Calculated properties

r2SCAN+rVV10 gives LaHBr2 (P6_3/mmc, hexagonal) a B/G of 1.60, a longitudinal wave speed c_L of 3.09 km/s, a v_t of 1.81 km/s, a Debye sound velocity v_D of 2.01 km/s, a characteristic Debye temperature Θ of 203 K and a minimum lattice thermal conductivity κ_min of 0.43 W/m·K. r2SCAN+rVV10 gives SeO2 (P4_2/mbc, tetragonal) a B/G of 2.15, a longitudinal wave speed c_L of 3.46 km/s, a v_t of 1.86 km/s, a Debye sound velocity v_D of 2.07 km/s, a characteristic Debye temperature Θ of 253 K and a minimum lattice thermal conductivity κ_min of 0.67 W/m·K.